At the r2SCAN meta-GGA level, Mg2EuAs2 in P-3m1 shows a cell volume (5 atoms) of 121.1 Å³.

At the MS-B86bl level, IrTa2W2 in I4/mmm shows a unit cell volume (Z = 2) of 162.3 Å³.

At the DFT-LDA level, AuAlTe2 in I-42d shows a unit cell volume (Z = 4) of 464.9 Å³.

According to r2SCAN meta-GGA, C2CrLa in Amm2 has a unit-cell volume (Z = 2) of 118.3 Å³.

At the HSE06 hybrid DFT level, Ni3PdTl8 in Pm-3m shows a volume of the unit cell of 269.0 Å³ and a number of formula units Z of 1.

At the DFT (PBE) level, Tl2Ba2CuO6 in I4/mmm shows a unit cell volume (Z = 2) of 363.2 Å³ and a volume per atom of 16.51 Å³.

At the HISS level, V2CrFe in Fm-3m shows a volume of the conventional unit cell (Z = 4) of 183.9 Å³ and a volume per atom of 11.49 Å³.

According to r2SCAN meta-GGA, Cd4SSe2Te in Pm has a unit-cell volume of 235.9 Å³ and a number of formula units Z of 1.

According to DFT (PBEsol), CoLi2N in Immm has a unit cell volume of 87.12 Å³ and a number of atoms in the cell of 8.

At the PET-OMat-S (machine-learned potential) level, Ag2LiNaTe2 in P-3m1 shows a conventional cell volume of 147.6 Å³ and a number of formula units Z of 1.

At the BEEF-vdW level, aluminum oxychloride in Pmmn shows a unit cell volume (Z = 2) of 95.22 Å³ and a volume per atom of 15.87 Å³.

At the r2SCAN meta-GGA level, Al2CaO6Th in Pmn21 shows a unit cell volume (20 atoms) of 209.8 Å³.

At the PBEsol+D4 level, Li4PRb2Sb in Pmm2 shows a conventional cell volume (8 atoms) of 202.0 Å³.

According to r2SCAN meta-GGA, As2Ga3InSb2 in Pm has a volume of the conventional unit cell of 217.3 Å³ and a number of formula units Z of 1.

According to DFT (PBEsol), Cs3FrI4 in Cmmm has a unit-cell volume (16 atoms) of 904.2 Å³.

According to DFT (PBEsol), Ni4N in Pm-3m has a conventional cell volume (5 atoms) of 49.73 Å³.